Computed values

Task: estimate the r2SCAN+rVV10 result for KSr3Br7 [C2/m].
Answer: nearest neighbours (Sr–Br) 2.98 Å and nearest neighbours (K–Br) 3.25 Å